First-principles data

[r²SCAN] Mo2Ir5Pd (Amm2): permittivity at 633 nm (ε1) = 10, permittivity at 633 nm (ε2) = 43
[r²SCAN] tetragonal intermetallic Ag6InGa (P4/mmm): permittivity at 633 nm (ε1) = -22, permittivity at 633 nm (ε2) = 6.9